Calculated properties

antiperovskite Y$_3$InC | r²SCAN+rVV10 | unit-cell volume (5 atoms) 117.9 Å³
UNi2Sn (Fm-3m) | r2SCAN meta-GGA | unit-cell volume (Z = 4) 264.8 Å³ | volume per atom 16.55 Å³
Ta$_2$FeAl$_3$ (P6$_3$/mmc) | r2SCAN meta-GGA | unit-cell volume (Z = 2) 178.2 Å³
double perovskite Ca$_2$CrWO$_6$ | HSE06 hybrid DFT | unit-cell volume (Z = 2) 225.8 Å³
RbTlSe (R3m) | r2SCAN meta-GGA | unit-cell volume (hexagonal axes) 338.5 Å³ | number of atoms in the cell 9
HfWO5 (Pm) | DFT (PBEsol) | unit-cell volume (7 atoms) 95.25 Å³
BaThO$_3$ (barium thorate) (R3c) | r²SCAN+rVV10 | unit-cell volume (hexagonal axes, 30 atoms) 545.7 Å³
Gd2Au2GaBi (P-6m2) | DFT (PBEsol) | unit-cell volume 136.7 Å³ | number of formula units Z 1 | volume per atom 22.79 Å³
ZrGeO$_4$ (zirconium germanate) (I4$_1$/a) | PET-MAD-S 1.6 (machine-learned potential) | unit-cell volume 251.2 Å³ | number of formula units Z 4
GeSb2Se2Te2 (Imm2) | DFT (PBEsol) | unit-cell volume 399.5 Å³ | number of formula units Z 2
Hf$_{12}$CoPt$_3$ (Fm-3) | MACE-MPA-0 (machine-learned potential) | unit-cell volume 1252 Å³ | number of atoms in the cell 64
Mn$_2$RhCoGe$_2$ (P-6m2) | DFT (PBEsol) | unit-cell volume (Z = 1) 76.01 Å³
rhombohedral lead zirconate (R3c) | r²SCAN+rVV10 | unit-cell volume (hexagonal axes, 30 atoms) 429.6 Å³
MgPb$_2$S$_2$Se (I4/mmm) | SCAN | unit-cell volume 296.1 Å³ | number of atoms in the cell 12
Zn2FeO3F (R-3c) | PBE+U | unit-cell volume (hexagonal axes) 816.1 Å³ | number of atoms in the cell 42 | volume per atom 19.43 Å³
Ti$_2$PtAg (P4/mmm) | RPBE | unit-cell volume 67.19 Å³ | number of formula units Z 1